We ran r²SCAN on LaVON (P4/nmm) and found that its unscreened Drude plasma energy is 3.27 eV, its lowest of the three principal unscreened plasma energies is 0.82 eV, its lowest plasmon energy ħω_pl is 10.27 eV, its percentage of solar radiation absorbed by an opaque slab is 54 % and its width of the photon-energy range with hyperbolic dispersion is 0.52 eV.
When Ca$_{3}$MgZn$_{8}$ (R3m) is calculated with r²SCAN, the unscreened Drude plasma energy is 5.12 eV, the lowest plasmon energy ħω_pl is 11.64 eV, the negative of the ratio of the real to the imaginary part of the permittivity at 633 nm is 1.1, the percentage of solar radiation absorbed by an opaque slab is 23 %, the daylight transmission at 10 nm thickness is 23 % and the width of the photon-energy range with hyperbolic dispersion is 0.00 eV.
We ran r²SCAN on CaLaAgAl (F-43m) and found that its unscreened Drude plasma energy is 3.96 eV, its lowest plasmon energy ħω_pl is 11.27 eV, its negative of the ratio of the real to the imaginary part of the permittivity at 633 nm is 0.03, its percentage of solar radiation absorbed by an opaque slab is 44 %, its daylight transmission at 10 nm thickness is 24 % and its mean ε2 over 800–2500 nm (interband only, no Drude term) is 23.
We ran r²SCAN on Ga$_{3}$La$_{2}$Ni$_{2}$Sn (Cmmm) and found that its unscreened Drude plasma energy is 4.09 eV, its lowest of the three principal unscreened plasma energies is 1.69 eV, its lowest plasmon energy ħω_pl is 12.95 eV, its negative of the ratio of the real to the imaginary part of the permittivity at 633 nm is 0.07, its percentage of solar radiation absorbed by an opaque slab is 45 % and its daylight transmission at 10 nm thickness is 33 %.